Computed values

SiC2N4 (Pn-3m)
functional: BLYP
unit cell volume (14 atoms): 300.4 Å³
volume per atom: 21.46 Å³